{"compound": "KLiSr2F6 (potassium lithium strontium fluoride)", "space_group": "Cmc21", "method": "DFT (r2SCAN)", "unit cell volume [Å³]": 662.8, "number of atoms in the cell": 40}
{"compound": "NiCoSi2 (nickel cobalt silicide)", "space_group": "P4/mmm", "method": "DFT (PBE)", "unit cell volume [Å³]": 44.11, "number of atoms in the cell": 4}
{"compound": "Sn2SiGeO8", "space_group": "P1", "method": "r²SCAN+D3(BJ)-ATM", "unit cell volume [Å³]": 190.7, "number of formula units Z": 1, "volume per atom [Å³]": 15.89}
{"compound": "SnGeSi", "space_group": "Pm", "method": "DFT (PBE)", "unit cell volume (Z = 4) [Å³]": 317.4}
{"compound": "Fe(OH)3·H2O", "space_group": "Pc", "method": "r²SCAN+U+rVV10", "unit cell volume [Å³]": 139.0, "number of formula units Z": 2}
{"compound": "RbBrF", "space_group": "I4/mmm", "method": "AM05", "unit cell volume (Z = 4) [Å³]": 327.6, "volume per atom [Å³]": 27.30}
{"compound": "LiAuTe (lithium gold telluride)", "space_group": "F-43m", "method": "r²SCAN+rVV10", "unit cell volume [Å³]": 263.5, "number of atoms in the cell": 12}
{"compound": "L12 TaRh3", "method": "DFT (r2SCAN)", "unit cell volume [Å³]": 57.68, "number of atoms in the cell": 4, "volume per atom [Å³]": 14.42}
{"compound": "wurtzite ZnO", "space_group": "P63mc", "method": "DFT (PBE)", "unit cell volume (Z = 2) [Å³]": 49.34}
{"compound": "SrHN", "space_group": "I4mm", "method": "hybrid DFT (HSE06)", "unit cell volume (6 atoms) [Å³]": 86.04}
{"compound": "Sr7BeTa32O88 (strontium beryllium tantalum oxide)", "space_group": "P1", "method": "DFT (r2SCAN)", "unit cell volume (128 atoms) [Å³]": 1677}
{"compound": "InZrSeS", "space_group": "R3m", "method": "DFT (r2SCAN)", "unit cell volume (hexagonal axes, Z = 3) [Å³]": 296.0, "volume per atom [Å³]": 24.67}